DFT results

tetragonal SrRh₂Zn₂B (space group P4/mmm) / r2SCAN / reflectance dip wavelength 560 nm / reflectivity at the dip 40 %